Computed values

Q: What does r²SCAN give for BaSi6ON8 (space group Imm2)?
A: The rms displacement along one axis (Ba, 0 K) is 4.2 pm and the rms displacement along one axis (Ba, 300 K) is 10.5 pm.

Task: estimate the r²SCAN result for BaZr(BO3)2 (space group R-3).
Answer: rms displacement along one axis (Ba, 0 K) 4.2 pm and rms displacement along one axis (Ba, 300 K) 11.2 pm